DFT results

Q: What does HSE03+SOC give for hexagonal close-packed Sn?
A: The density of states within about 0.2 eV of the Fermi level is 0.469 states/eV per atom and the mean Fermi velocity is 13.38 10⁵ m/s.

Q: What does r²SCAN give for orthorhombic IrSiP (Pmn21)?
A: The volume is 15.2 Å³ per atom.

Q: What does the study of doping limits (r2SCAN+rVV10, against HSE06's band edges) give for orthorhombic SbAsTe3 (Pnma)?
A: The n-type doping limit below the conduction-band bottom is 0.358 eV and the p-type doping limit above the valence-band top is -0.14 eV.

Q: What does r²SCAN give for monoclinic SnAlAu (C2/m)?
A: The nearest neighbours (Au–Al) is 2.61 Å and the nearest neighbours (Au–Sn) is 2.91 Å.

Q: What does r2SCAN + SOC give for electrons in Sr3MoO6 (C2/m)?
A: The highest power factor over relaxation time (with a coefficient of at least 100 microvolt per K, 300 K) is 13 ×10¹⁰ W/(m K² s).

Task: estimate the r²SCAN result for monoclinic InCa2SbO6 (C2/m) (+1.6% equibiaxial strain in (100), other strain components zero).
Answer: lowest optical phonon at the zone centre (negative if imaginary) 54.26 cm⁻¹, mean electronic relative permittivity 3.938 and long-wavelength refractive index (mean over directions) 1.984

Task: estimate the the Bethe-Salpeter equation (on r2SCAN's bands) result for orthorhombic Ta6BaO16 (Amm2) (gap: HSE06).
Answer: binding energy of the lowest singlet exciton by the Bethe-Salpeter equation 0.602 eV, separation of the lowest singlet from the first that isn't dark 53 meV and height of the lowest singlet exciton above the lowest triplet 15.0 meV

Task: estimate the r²SCAN result for K2Pt(CN)4Cl2 (P21/c).
Answer: mean electron effective mass 3.00 electron masses

Task: estimate the r2SCAN shifted to the HSE06 gap result for triclinic V2Ba2O7 (P-1).
Answer: refractive index at long wavelengths 1.96, electronic permittivity 3.82, refractive index at 589 nm 2.00, birefringence at long wavelengths 0.061, birefringence at 589 nm 0.068 and Abbe number 28

Task: estimate the HSE result for P on In's site next to P on In's site in zinc-blende InP (F-43m).
Answer: metastable transition level above valence band (+2/+1) 1.19 eV, metastable transition level below conduction band (+2/+1) 0.17 eV, metastable transition level above valence band (+1/0) 1.08 eV, metastable transition level below conduction band (+1/0) 0.28 eV, metastable transition level above valence band (-1/-2) 0.71 eV and metastable transition level below conduction band (-1/-2) 0.64 eV

Task: estimate the r²SCAN result for tetragonal ScCa (P4/nmm).
Answer: unscreened plasma energy of free electrons 2.57 eV, least unscreened plasma energy over polarisations 1.38 eV, lowest plasmon 10.54 eV, plasmonic quality −ε1/ε2 at 633 nm 0.93, sunlight absorbed by an opaque piece 38 % and daylight through a 10 nm film 48 %

Q: What does r²SCAN give for monoclinic Sn3P4O14 (P21/c)?
A: The rms displacement at 298 K (Sn, a) is 0.109 Å, the rms displacement at 298 K (Sn, b) is 0.105 Å, the rms displacement at 298 K (Sn, c) is 0.112 Å, the rms displacement at 298 K (P, a) is 0.095 Å, the rms displacement at 298 K (P, b) is 0.096 Å and the rms displacement at 298 K (P, c) is 0.100 Å.